With PBEsol+DMFT, we obtain for Fe3Si (space group P63/mmc) an electronic specific heat coefficient of 68.80 mJ/(mol K²). With PBEsol+DMFT, we obtain for a (0001) film of Pt2Cu (about 13 Å thick, with Pd for the outermost Pt) an electronic specific heat coefficient of 7.494 mJ/(mol K²). Calculations on Sr4Ti4O11 (space group Pmm2) with PBEsol+DMFT yield an electronic specific heat coefficient of 27.55 mJ/(mol K²). Calculations on NbW2S4Te2 (space group Cm) with PBEsol+DMFT yield an electronic specific heat coefficient of 8.397 mJ/(mol K²). Calculations on Ta2Ag9Ni (space group I4/mmm) (I4/mmm ordering, 67% unlike pairs) with PBEsol+DMFT yield an electronic specific heat coefficient of 37.54 mJ/(mol K²). With PBEsol+DMFT, we obtain for CuFeS2 (space group C2) an electronic specific heat coefficient of 16.444 mJ/(mol K²). With PBEsol+DMFT, we obtain for ZrCo2Al (space group I4/mmm) an electronic specific heat coefficient of 23.632 mJ/(mol K²). With PBEsol+DMFT, we obtain for V5MnFe4 (space group P4/mmm) an electronic specific heat coefficient of 94.85 mJ/(mol K²). Calculations on the MgCo2B2(100) surface (space group I4/mmm) (5.1 Å thick film) with PBEsol+DMFT yield an electronic specific heat coefficient of 9.205 mJ/(mol K²). Calculations on Pt7Ni2 (space group P-31m) (+2.4% biaxial strain in the (11-20) plane) with PBEsol+DMFT yield an electronic specific heat coefficient of 61.713 mJ/(mol K²). Calculations on BaRuO3 (space group P6_3mc) (+1.5% (10-10) biaxial strain) with PBEsol+DMFT yield an electronic specific heat coefficient of 18.700 mJ/(mol K²). With PBEsol+DMFT, we obtain for Fe2B (space group I4/mcm) (+2.4% (001) biaxial strain) an electronic specific heat coefficient of 45.15 mJ/(mol K²). As measured, unstrained Fe2B (I4/mcm) has a Sommerfeld coefficient of 10.641 mJ/(mol K²).